{"compound": "Ti2Co3RhIn2", "space_group": "Pn-3m, #224", "system": "double counting: fixed, bands: r2scan, kelvin: 600", "method": "r2SCAN+DMFT at 600 K with a fixed double counting", "magnetic-ion character at the poorer band edge in DMFT, set to 0 if gapless or if a wide band determines the gap [%]": 0.00, "electronic heat capacity coefficient by DMFT [mJ/(mol K²)]": 45.6}
{"compound": "FeAlGe", "space_group": "Fddd, #70", "method": "r2SCAN+DMFT at 600 K with a fixed double counting", "magnetic-ion character at the poorer band edge in DMFT, set to 0 if gapless or if a wide band determines the gap [%]": 0.00, "electronic heat capacity coefficient by DMFT [mJ/(mol K²)]": 23.4}